We ran PBE on Ga3Li11 (P2/m, monoclinic) and found that its conventional cell volume (14 atoms) is 231.1 Å³.
When RhMnSm2O6 (P2_1/c, monoclinic) is calculated with PBE+U, the unit cell volume (20 atoms) is 241.8 Å³.
We ran r2SCAN on Zn3Ba3SbAs2H3 (R3, rhombohedral) and found that its volume of the conventional unit cell (hexagonal axes, 36 atoms) is 778.3 Å³.
We ran PET-OMAD-S (machine-learned potential) on Al5GaAs6 (P31m) and found that its unit cell volume is 274.5 Å³, its number of formula units Z is 1 and its volume per atom is 22.88 Å³.
When Ga2HfY2 (P4/mbm, tetragonal) is calculated with PET-OMAD-S (machine-learned potential), the conventional cell volume (Z = 2) is 225.6 Å³ and the volume per atom is 22.56 Å³.
We ran r2SCAN on LiCaBr5 (Pnma) and found that its volume of the conventional unit cell (28 atoms) is 864.1 Å³ and its volume per atom is 30.86 Å³.
When NiPd (R-3m, rhombohedral) is calculated with MACE-MPA-0 (machine-learned potential), the cell volume V (hexagonal axes, Z = 3) is 80.32 Å³ and the volume per atom is 13.39 Å³.
We ran PBEsol on Pt6CrAs (P4/mmm, tetragonal) and found that its cell volume V (Z = 1) is 119.5 Å³.
We ran r2SCAN on Sn4AgNi3Y2 (P-4m2, tetragonal) and found that its cell volume V is 199.9 Å³ and its number of formula units Z is 1.
We ran r2SCAN on InCu3O6 (R-3, rhombohedral) and found that its cell volume V (hexagonal axes) is 333.0 Å³ and its number of formula units Z is 3.
We ran PET-OMAD-S (machine-learned potential) on Zn4SiGe3O12 (Cm) and found that its unit cell volume (40 atoms) is 525.2 Å³.
When ordered Hf0.25Ti0.75RhAs (P-43m, cubic) is calculated with SOGGA11, the volume of the unit cell is 209.9 Å³ and the number of atoms in the cell is 12.